When WC-type MoC (at 5 GPa) is calculated with PET-OMAD-S (machine-learned potential), the standard entropy at 298.15 K is 27.40 J/(mol K). As measured, MoC (phase not stated) at ambient pressure has a standard entropy of 36.67 J/(mol K) (298 K).
When orthorhombic Lu2Ni3B6 (lutetium nickel boride) (Cmmm) is calculated with PET-OMat, quasi-harmonic to first order, at constant pressure, on a structure that the potential relaxed and DFT didn't, the heat capacity at constant pressure at 300 K by a learned potential is 205 J/(mol K).
When monoclinic RbIBr2 (C2/m) is calculated with a learned potential, harmonic, on a structure that the potential relaxed and DFT didn't, the first phononic band gap edge ratio from a machine-learned interatomic potential (upper/lower, 1 when there is no gap) is 1.15, the vibrational zero-point energy calculated with a machine learning force field is 15.0 meV atom⁻¹ and the vibrational entropy at 298 K by a learned potential is 211.2 J/(mol K).
When hcp Hf is calculated with DFT (PBEsol), the minimum optical phonon frequency ω_min at the Γ point (imaginary modes negative) is 78.40 cm^-1, the average linear thermal expansion coefficient at 300 K is 6.464 ppm/K, the Grüneisen γ(300 K) is 1.155, the constant-pressure heat capacity at 300 K is 25.18 J/(mol K) and the standard entropy at 298.15 K is 44.96 J/(mol K). Experiment gives Hf (P63/mmc) a linear thermal expansion coefficient of 5.9 10⁻⁶/K (hcp, 273 to 1273 K), a Grüneisen parameter of 1, a heat capacity of 26.2 J/(mol K) (hcp, 298 K) and a standard entropy of 43.58 J/(mol K) (298 K).
When monoclinic PtSiSb (P21/c) (element: Sb) is calculated with a learned potential, harmonic, on a structure that the potential relaxed and DFT didn't, the first phononic band gap edge ratio from a machine-learned interatomic potential (upper/lower, 1 when there is no gap) is 1.26, the vibrational zero-point energy calculated with a machine learning force field is 38.4 meV atom⁻¹, the vibrational entropy at 298 K by a learned potential is 89.4 J/(mol K), the Sb-projected average phonon frequency ⟨ω⟩ (ML potential) is 154 cm^-1 and the one-dimensional root-mean-square displacement of antimony at 298 K (MLIP) is 0.065 Å.
We ran a learned potential, harmonic, at constant volume, on a structure that the potential relaxed and DFT didn't on trigonal Na2KI3O9 (P3c1) (element: K) and found that its harmonic heat capacity at 298 K by a learned potential is 302 J/(mol K).
When hexagonal SrLiP (strontium lithium phosphide) (P63/mmc) is calculated with PET-OMAD-S (machine-learned potential), the minimum optical phonon frequency ω_min at the Γ point (imaginary modes negative) is 92.06 cm^-1, the average linear thermal expansion coefficient at 300 K is 13.55 ppm/K, the CTE perpendicular to c at 300 K is 24.67 ppm/K, the c-axis coefficient of thermal expansion (CTE) at 300 K is -8.694 ppm/K, the Grüneisen γ(300 K) is 1.030 and the constant-pressure heat capacity at 300 K is 67.98 J/(mol K).
We ran r2SCAN, harmonic on hexagonal intermetallic LaNiPt4 (P-6m2) and found that its high-to-low edge ratio of the lowest-lying vibrational band gap at the r2SCAN level (1 if no gap opens) is 1, its zero-point energy (r2SCAN) is 22.6 meV atom⁻¹ and its phonon entropy at 298 K calculated with r2SCAN is 250.2 J/(mol K).